Computed values

With MACE-MPA-0 (machine-learned potential), we obtain for TaNb4P5 in C2/m a cell volume V of 322.9 Å³ and a number of formula units Z of 2.

With PET-MAD-S 1.6 (machine-learned potential), we obtain for GaHgIr2 in Fm-3m a unit cell volume of 249.8 Å³ and a number of formula units Z of 4.